Computed values

## Sr8Co4Fe4O23 [Imm2, no. 44]
r²SCAN+U results
electric field gradient Vzz at Fe: 3.80 ×10²¹ V/m²
EFG asymmetry (Fe): 0.57

## MnNi5S [P4/mmm, no. 123]
r²SCAN results
electric field gradient Vzz at Mn: -0.57 ×10²¹ V/m²
EFG asymmetry (Mn): 0.00
modulus of the manganese nuclear quadrupole coupling e²Qq/h: 4.52 MHz
highest pure quadrupole resonance frequency of manganese: 1.36 MHz
electric field gradient Vzz at S: 1.64 ×10²¹ V/m²
EFG asymmetry (S): 0.00

## In2GaF8 [C2/m, no. 12]
r²SCAN results
electric field gradient Vzz at In: -6.45 ×10²¹ V/m²
EFG asymmetry (In): 0.58
modulus of the indium nuclear quadrupole coupling e²Qq/h: 120 MHz
highest pure quadrupole resonance frequency of indium: 19.5 MHz
electric field gradient Vzz at Ga: -5.79 ×10²¹ V/m²
EFG asymmetry (Ga): 0.17

## SrCu5Si2 [Immm, no. 71]
r²SCAN results
electric field gradient Vzz at Sr: 3.24 ×10²¹ V/m²
EFG asymmetry (Sr): 0.34
modulus of the strontium nuclear quadrupole coupling e²Qq/h: 23.9 MHz
highest pure quadrupole resonance frequency of strontium: 3.94 MHz
electric field gradient Vzz at Si: -1.75 ×10²¹ V/m²
EFG asymmetry (Si): 0.30